Calculated properties

DFT-r2SCAN gives V4WRh [No. 12] a λ at the reflectance dip of 440 nm and a reflectance at the local minimum of the reflection spectrum of 57 %. DFT-r2SCAN gives La2Pt2Au [No. 127] a λ at the reflectance dip of 520 nm and a reflectance at the local minimum of the reflection spectrum of 41 %. DFT-r2SCAN predicts that Mg3Ag4Zn2 [No. 12] has a λ at the reflectance dip of 610 nm and a reflectance at the local minimum of the reflection spectrum of 47 %. r2SCAN+rVV10 gives TlS [R-3m] a λ at the reflectance dip of 610 nm and a reflectance at the local minimum of the reflection spectrum of 32 %. DFT-r2SCAN gives La3ThPa2N6 [No. 12] a λ at the reflectance dip of 440 nm and a reflectance at the local minimum of the reflection spectrum of 15 %. DFT-r2SCAN gives Ti6PdSb2 [P-62m] a λ at the reflectance dip of 450 nm and a reflectance at the local minimum of the reflection spectrum of 47 %. DFT-r2SCAN predicts that MoFePt2 [No. 139] has a λ at the reflectance dip of 580 nm and a reflectance at the local minimum of the reflection spectrum of 58 %. DFT-r2SCAN predicts that Ti6Ni7Ga16 [Fm-3m] has a λ at the reflectance dip of 400 nm and a reflectance at the local minimum of the reflection spectrum of 37 %. DFT-r2SCAN gives Sc2VAl3 [No. 166] a λ at the reflectance dip of 660 nm and a reflectance at the local minimum of the reflection spectrum of 52 %. DFT-r2SCAN gives Co3InSnS2 [R-3m] a λ at the reflectance dip of 480 nm and a reflectance at the local minimum of the reflection spectrum of 39 %. DFT-r2SCAN predicts that NiAgIn4 [No. 123] has a λ at the reflectance dip of 670 nm and a reflectance at the local minimum of the reflection spectrum of 57 %. DFT-r2SCAN predicts that ZrNiPdSn [No. 216] has a λ at the reflectance dip of 440 nm and a reflectance at the local minimum of the reflection spectrum of 42 %.